Simulation summary

We ran r2SCAN with HSE06 band edges on a Zr-on-La substitution (ZrLa) in orthorhombic perovskite LaScO3 (in the growth regime where the defect forms most readily) and found that its formation energy with Fermi level at valence band top (charge +1) is -3.07 eV, its formation energy with Fermi level at valence band top (charge 0) is 1.93 eV and its formation energy with Fermi level at valence band top (charge -1) is 7.33 eV.
We ran r2SCAN with HSE06 band edges on a Mg-on-Cu substitution (MgCu) in chalcopyrite CuGaSe2 (in the growth regime where the defect forms most readily) (remark: further charges may be stable) and found that its formation energy with Fermi level at valence band top (charge +1) is -0.27 eV and its formation energy with Fermi level at valence band top (charge 0) is 1.07 eV.
When a vacancy on the W sublattice (VW) in WMoS4 (tungsten molybdenum sulfide) (No. 164) (in the growth regime where the defect forms most readily) is calculated with r2SCAN+rVV10 with HSE06 band edges, the formation energy with Fermi level at valence band top (charge 0) is 4.08 eV, the formation energy with Fermi level at valence band top (charge -1) is 4.47 eV and the formation energy with Fermi level at valence band top (charge -2) is 5.17 eV.
We ran r2SCAN with HSE06 band edges on a Cr-on-Sn substitution (CrSn) in Ca2Al2Sn2O9 (calcium aluminum tin oxide) (No. 60) (in the growth regime where the defect forms most readily) and found that its formation energy with Fermi level at valence band top (charge +2) is -2.14 eV and its formation energy with Fermi level at valence band top (charge -1) is 3.57 eV.
When a Cd-on-Ag antisite defect (CdAg) in Ag2CdSiTe4 (No. 121) (in the growth regime where the defect forms most readily) is calculated with r2SCAN+rVV10 with HSE06 band edges, the formation energy with Fermi level at valence band top (charge +1) is -0.08 eV and the formation energy with Fermi level at valence band top (charge 0) is 1.02 eV.
We ran r2SCAN+rVV10 with HSE06 band edges on interstitial H in GeSe2 (Fdd2) (in the growth that favours it most) and found that its formation energy with Fermi level at valence band top (charge +1) is 0.05 eV and its formation energy with Fermi level at valence band top (charge -1) is 3.19 eV.
When a vacancy on the F sublattice (VF) in InAsF6 (No. 148) (in the growth regime where the defect forms most readily) is calculated with r2SCAN with HSE06 band edges (remark: further charges may be stable), the formation energy with Fermi level at valence band top (charge +1) is -0.48 eV, the formation energy with Fermi level at valence band top (charge 0) is 0.48 eV and the formation energy with Fermi level at valence band top (charge -1) is 2.30 eV.
We ran r2SCAN with HSE06 band edges on a Cl-on-O substitution (ClO) in wolframite-type GaTaO4 (at (0.23, 0.11, 0.92), Wyckoff 4g, synthesis conditions most conducive to this defect) and found that its formation energy with Fermi level at valence band top (charge 0) is 3.14 eV and its formation energy with Fermi level at valence band top (charge -1) is 7.85 eV.
We ran r2SCAN+rVV10 with HSE06 band edges on Au in an interstitial position (Au_i) in InP (indium phosphide) (in the growth regime where the defect forms most readily) and found that its formation energy with Fermi level at valence band top (charge +1) is 1.06 eV and its formation energy with Fermi level at valence band top (charge 0) is 2.47 eV.
When an O-on-P substitution (OP) in CuPt-ordered Ga2AsP (in the growth regime where the defect forms most readily) is calculated with r2SCAN with HSE06 band edges (remark: further charges may be stable), the formation energy with Fermi level at valence band top (charge +1) is 1.39 eV, the formation energy with Fermi level at valence band top (charge 0) is 2.37 eV and the formation energy with Fermi level at valence band top (charge -1) is 3.22 eV.
When a vacancy on the Al sublattice (VAl) in Zn2AlO2N (No. 36) (Δμ from equilibrium with the host's decomposition products) is calculated with r2SCAN with HSE06 band edges (remark: further charges may be stable), the formation energy with Fermi level at valence band top (charge +1) is 4.44 eV, the formation energy with Fermi level at valence band top (charge 0) is 6.30 eV, the formation energy with Fermi level at valence band top (charge -1) is 8.01 eV, the formation energy with Fermi level at valence band top (charge -2) is 11.04 eV and the formation energy with Fermi level at valence band top (charge -3) is 14.76 eV.
We ran r2SCAN with HSE06 band edges on Zr on Y's site in Y3CuO6 (P-1) (site 1a at 0 0 0, in equilibrium with the phases into which the crystal would decompose) (remark: further charges may be stable) and found that its formation energy with Fermi level at valence band top (charge +1) is -1.06 eV.
When a vacancy on the S sublattice (VS) in Ag2HgSnS4 (silver mercury tin sulfide) (No. 121) (in the growth regime where the defect forms most readily) is calculated with r2SCAN+rVV10 with HSE06 band edges (remark: further charges may be stable), the formation energy with Fermi level at valence band top (charge +2) is 0.70 eV, the formation energy with Fermi level at valence band top (charge +1) is 1.49 eV and the formation energy with Fermi level at valence band top (charge 0) is 1.27 eV.
When a Te-on-Sb substitution (TeSb) in half-Heusler ScPtSb (in the growth regime where the defect forms most readily) is calculated with r2SCAN with HSE06 band edges (remark: further charges may be stable), the formation energy with Fermi level at valence band top (charge +1) is 0.39 eV and the formation energy with Fermi level at valence band top (charge 0) is 1.28 eV.
We ran r2SCAN with HSE06 band edges on a F-on-O substitution (FO) in Hf2ON2 (No. 139) (in the growth regime where the defect forms most readily) and found that its formation energy with Fermi level at valence band top (charge +1) is -1.39 eV, its formation energy with Fermi level at valence band top (charge 0) is 1.60 eV and its formation energy with Fermi level at valence band top (charge -1) is 5.12 eV.
We ran r2SCAN with HSE06 band edges on a vacancy on the O sublattice (VO) in Sm2CoScO6 (samarium cobalt scandium oxide) (No. 14) (lattice site 4e (0.33, 0.03, 0.24), growth environment where the defect forms most readily) (remark: further charges may be stable) and found that its formation energy with Fermi level at valence band top (charge +1) is 0.34 eV and its formation energy with Fermi level at valence band top (charge 0) is 3.16 eV.